DFT results

- In2Ni4Y2La (No. 12): r²SCAN absorption of a small sphere in water (400 to 700 nm) 19 μm²/μm³, absorption of a small sphere in water (700 to 1350 nm) 6.2 μm²/μm³
- Li8CoO6 (P63cm): r2SCAN+U and HSE06 (remark: signs depend on the cell's orientation) piezoelectric strain coefficient (d15) -0.8 pC/N, piezoelectric strain coefficient (d31) -0.7 pC/N, piezoelectric strain coefficient (d33) -0.1 pC/N
- SnSc3S6 (No. 148), at 600 kelvin: r²SCAN cubic forces at classical thermal displacements percent of harmonic 26, four phonon percent of heat carrying phonons scattering 9, tunnelling percent of conductivity 22
- L21 GaCo2Sc: r²SCAN mean energy of a set of vacancies 0.61 eV